Simulation summary

Compound, Symmetry, System, Method, Remark, Specific surface energy [J/m²]
BaSr2Pd2, Cmc2_1, "(1 0 0) slab, 6.7-Å-thick slab", vdW-DF3-opt2, doubtful: it includes the strain energy of another functional's geometry, 0.68
Li5CuBi2, P-4m2, (101) surface, r2SCAN, -, 0.43
VPtGa, I4mm, "(1 1 0) slab, 5.9-Å-thick slab", HSEsol, doubtful: it includes the strain energy of another functional's geometry, 2.10
Rh4NiZn, C2/m, "(0 1 0) slab, 11.8-Å-thick slab", PBEsol, -, 2.83
Co2FeAl, P4/mmm, "(110) surface, ending in Co2FeAl over Co2FeAl", r2SCAN, -, 2.43
Fe5Al2B, I4/mcm, (0 0 1) slab, r2SCAN, -, 1.71
La2MgO4, I4/mmm, "(0 0 1) slab, O termination above La", r2SCAN, -, 1.21
LaYFe2CGe2, Cm, "(0 1 0) slab, 4.0-Å-thick slab", HSEsol, doubtful: it includes the strain energy of another functional's geometry, 1.92